Simulation summary

Formula	Space group	Functional	Reflectance (450 nm) [%]	Reflectance (550 nm) [%]	Reflectance (633 nm) [%]	Reflectance (650 nm) [%]
La₂PdAu₃Zn₄	P-4m2, tetragonal	r2SCAN	57	58	63	65
Ba₂In₄GaSn₃	P-4m2, tetragonal	r2SCAN	62	61	58	58
Sr₂Ni₃Ge₂	Pmma, orthorhombic	r2SCAN	47	50	52	54
Ca₂Au₅Al₂	P4/mmm, tetragonal	r2SCAN	66	66	69	70
Ni₂Ir	I4/mmm, tetragonal	r2SCAN	69	69	72	73
Ba₂MgZnSb₄	I-4m2, tetragonal	r²SCAN+rVV10	37	28	23	23
Hf2FeSi2	P4/mbm	r2SCAN	44	47	49	49
BaCuAuP	P4/nmm, tetragonal	r2SCAN	33	30	41	42
SrMg₃Al₈	P3m1, trigonal	r2SCAN	78	77	78	78
Sc₂Hf₂Ag	I4/mmm, tetragonal	r2SCAN	43	55	60	60
Ba₃Pt₂Sb₃	Cmcm, orthorhombic	r²SCAN+rVV10	36	42	43	43
Ca2Pt3As	R-3m	r2SCAN	59	63	64	64
Sc₆Ru₇Al₁₆	Fm-3m, cubic	r2SCAN	41	49	52	55
AuAs₂	C2/c, monoclinic	r2SCAN	48	47	44	43
CaRh₂Zn₃	P6/mmm, hexagonal	r2SCAN	44	47	51	53
AgZr4Se8	R-3m	r²SCAN+rVV10	27	39	40	39